compound	space group	method	result
Ba2SeF2	Fddd	r2SCAN+rVV10 shifted to the HSE06 gap	refractive index at long wavelengths 1.92; electronic permittivity 3.69; refractive index at 589 nm 1.99; birefringence at long wavelengths 0.020; birefringence at 589 nm 0.030; Abbe number 19
Pb2CoWO6 (lead cobalt tungstate)	C2/m	r2SCAN+U shifted to the HSE06 gap	refractive index at 589 nm (along b) 2.62; refractive index at 589 nm (nearly perpendicular to the ab plane) 2.63; refractive index at 589 nm (at 3° from a) 2.68
SrNbNO$_{2}$	I4cm, tetragonal	vdW-DF3-opt1	volume 13.1 Å³/atom
C14 HfAl$_{2}$	P6$_{3}$/mmc, hexagonal	r²SCAN	resistivity times mean free path along worst axis 41.0 ×10⁻¹⁶ Ω m²
Pd(111) deposited on Li$_{2}$CO$_{3}$(001) (zabuyelite type)	-	r2SCAN+rVV10 with HSE06 band edges	electron barrier 4.48 eV
SrAgAsO$_{4}$	Cmcm, orthorhombic	r²SCAN	bulk modulus 86 GPa
C8H14O12Sr2	P21/c	HSE06	computed band gap 6.59 eV
Li2GeVO5	P4/nmm	r2SCAN+U	elastic constant (C11) 219 GPa; elastic constant (C12) 72.6 GPa; elastic constant (C13) 72.7 GPa; elastic constant (C33) 112 GPa; elastic constant (C44) 60.9 GPa; elastic constant (C66) 61.2 GPa